With r²SCAN, we obtain for Cu3As4O6F6 in Cm a distance to the next conduction band of its spin of 0.01 eV and a hole mass of 4.4 m_e.
With r²SCAN, we obtain for CsTeOF5 in P1, triclinic a hole self-trapping energy of 1.49 eV and a depth of the self-trapped hole's level of 3.09 eV.
With rVV10, we obtain for SbScSeSTe in Cm, monoclinic a highest zone-centre vibration of the computed cell of 263.3 cm⁻¹ and an energy of mixing from SbScSe2Te and SbScS2Te in the Cm structure of 12.74 meV/atom.
Calculations on Ag2ZnCoF6 in P21/c with r2SCAN+U and HSE06 yield a highest polar longitudinal frequency of 488 cm-1.